formula & space group & functional & shear modulus G [GPa] & Young's modulus of elasticity [GPa] \\
\hline
YAgCr$_2$O$_8$ & I$\bar{4}$, tetragonal & r2SCAN meta-GGA & 40 & 107 \\
ordered InSb$_{0.875}$As$_{0.125}$ & F$\bar{4}$3m, cubic & r2SCAN meta-GGA & 23 & 59 \\